* BaV2O6·H2O (P212121, no. 19): DFT (PBEsol) cell volume V (Z = 4) 647.0 Å³, volume per atom 13.48 Å³